delafossite LaCuO2 (R-3m) / DFT (PBE) / cell volume V (hexagonal axes) 220.4 Å³ / number of formula units Z 3 / volume per atom 18.37 Å³
GaAl2B3As6 (P3m1) / DFT-LDA / unit cell volume 210.8 Å³ / number of formula units Z 1
orthorhombic Sc₄Mg₂Hf (Cmmm) / r2SCAN meta-GGA / unit cell volume 340.8 Å³ / number of atoms in the cell 14
cubic aluminum (Fm3̄m) / MACE-MPA-0 (machine-learned potential) / unit cell volume (4 atoms) 65.88 Å³
tetragonal SrNiPdSn₂ (P4/nmm) / PET-OMat-S (machine-learned potential) / conventional cell volume 226.6 Å³ / number of formula units Z 2
monoclinic RbPaSe₂Cl (P2₁/m) / r2SCAN+rVV10 / volume of the unit cell 340.8 Å³ / number of formula units Z 2
DyBi2 (Cmce) / r2SCAN meta-GGA / cell volume V 726.0 Å³ / number of formula units Z 8
monoclinic Cd₂Zn₂TeSe₃ (C2) / HSEsol / cell volume 421.1 Å³ / number of formula units Z 2
orthorhombic MgHgZn₃Se₅ (Imm2) / HSE06 hybrid DFT / volume of the conventional unit cell 498.7 Å³ / number of formula units Z 2
marcasite-type RuAs2 (Pnnm) / PBE0 / unit-cell volume (Z = 2) 99.12 Å³
tetragonal Ba₄ZnAl (P4/mmm) / PET-OMat-S (machine-learned potential) / unit cell volume 265.5 Å³ / number of formula units Z 1
tetragonal Ca₂Sc₂Pb₂O (I4/mmm) / r2SCAN meta-GGA / unit cell volume 328.6 Å³ / number of formula units Z 2
BaSrMg2F8 (I-4) / r2SCAN meta-GGA / unit cell volume 366.2 Å³ / number of formula units Z 2
trigonal Rb₂MoF₆ (P3̄m1) / r2SCAN+U / unit-cell volume 149.6 Å³ / number of formula units Z 1
Pb2CrS2Br2 (I4/mmm) / r2SCAN+rVV10 / volume of the unit cell 355.9 Å³ / number of formula units Z 2
cubic Ti₆IrAu (Pm3̄) / DFT (PBEsol) / conventional cell volume (8 atoms) 124.5 Å³